First-principles data

r2SCAN predicts that TiO(OH)₂ [Pbam] has a unit cell volume (12 atoms) of 103.4 Å³ and a volume per atom of 8.620 Å³.
r2SCAN predicts that VCr3Ni3 [Pm] has a unit cell volume of 332.1 Å³ and a number of atoms in the cell of 28.
HSE06 gives Mn₂CoSn [F4̄3m] a cell volume (Z = 4) of 243.4 Å³ and a volume per atom of 15.21 Å³.
r2SCAN gives Mg₄Pt₅Zn [P4/mmm] a conventional cell volume of 151.8 Å³ and a number of formula units Z of 1.
PET-OMat-S (machine-learned potential) gives Ta₂W [I4/mmm] a unit cell volume (6 atoms) of 104.9 Å³ and a volume per atom of 17.48 Å³.
PBEsol predicts that V₅Ag [Cmmm] has a unit cell volume (Z = 2) of 162.7 Å³.
r2SCAN gives YScSn2 [Pmc21] a unit cell volume of 205.9 Å³ and a number of formula units Z of 2.
rev-vdW-DF2 predicts that WMo₂S₂Te₄ [P3m1] has a cell volume V of 209.7 Å³, a number of atoms in the cell of 9 and a volume per atom of 23.30 Å³.
r2SCAN+SOC gives BaAl₂Sn₂ [P4/nmm] a volume of the unit cell (10 atoms) of 275.8 Å³.
r2SCAN+rVV10 gives Tl₃InSe₃ [P1̄] a conventional cell volume of 419.3 Å³ and a number of atoms in the cell of 14.
r2SCAN gives In₃Te₂S [Imm2] a cell volume (12 atoms) of 346.1 Å³ and a volume per atom of 28.84 Å³.
PET-OMat-S (machine-learned potential) predicts that Y₃Hg₂Ga [P4/mmm] has a unit cell volume of 149.2 Å³ and a number of atoms in the cell of 6.
LDA predicts that CoAl₂ [P3̄m1] has a cell volume V (3 atoms) of 38.48 Å³ and a volume per atom of 12.83 Å³.
r2SCAN gives BCl₃ [P6₃/m] a cell volume (Z = 2) of 222.0 Å³.
r2SCAN gives Cs₂P₄O₁₁ [C2] a cell volume V (34 atoms) of 625.9 Å³.
r2SCAN+rVV10 predicts that Tl₄InAs₃ [Pc] has a unit-cell volume of 461.8 Å³ and a number of atoms in the cell of 16.
rVV10 gives wurtzite-stannite Cu₂ZnSiS₄ a volume of the conventional unit cell (Z = 2) of 298.2 Å³.
PBE gives Ga₃As₂Sb [Imm2] a volume of the unit cell of 310.8 Å³, a number of atoms in the cell of 12 and a volume per atom of 25.90 Å³.
CHGNet 0.3.0 (machine-learned potential) gives PbRuO₃ [Pm3̄m] a unit-cell volume of 64.01 Å³ and a number of formula units Z of 1.
SCAN+rVV10 gives La₂Te₂S [R3̄m] a unit cell volume (hexagonal axes) of 531.5 Å³ and a number of atoms in the cell of 15.
MS0 predicts that NaAlW2O8 [P-3m1] has a conventional cell volume (Z = 1) of 168.9 Å³.
PBE+D3 predicts that Pr₂Te₄O₁₁ [C2/c] has a unit-cell volume of 1057 Å³, a number of formula units Z of 4 and a volume per atom of 15.54 Å³.
vdW-DF-C09 gives VZn3 [Pm-3m] a conventional cell volume (Z = 1) of 52.73 Å³.
GFN1-xTB (tight binding) predicts that Co₃PtSi₄ [R3] has a unit cell volume (hexagonal axes) of 301.8 Å³, a number of atoms in the cell of 24 and a volume per atom of 12.58 Å³.
r2SCAN gives RbK₃Ta₄O₁₂ [Im3̄m] a cell volume V of 513.6 Å³, a number of atoms in the cell of 40 and a volume per atom of 12.84 Å³.
r2SCAN gives Al₂B₅ [C2/m] a unit cell volume of 493.4 Å³ and a number of formula units Z of 8.
SevenNet-l3i5 (machine-learned potential) gives Cu₂ZnGeS₂Se₂ [Fmm2] a volume of the conventional unit cell of 663.8 Å³ and a number of atoms in the cell of 32.
PET-MAD-S 1.6 (machine-learned potential) predicts that Nowotny–Juza LiZnP has a volume of the conventional unit cell (Z = 4) of 186.2 Å³.
r2SCAN gives Np₂In₅Sn [Pbam] a unit-cell volume (16 atoms) of 404.8 Å³ and a volume per atom of 25.30 Å³.
PBEsol predicts that K2RbLaI6 [R3] has a volume of the unit cell (hexagonal axes) of 1486 Å³ and a number of atoms in the cell of 30.
BEEF-vdW gives SrCaIr₄Ge₄ [Cmmm] a unit-cell volume of 381.5 Å³ and a number of formula units Z of 2.
r2SCAN+D3(BJ) gives β-Sn₃N₄ a cell volume of 231.0 Å³, a number of formula units Z of 2 and a volume per atom of 16.50 Å³.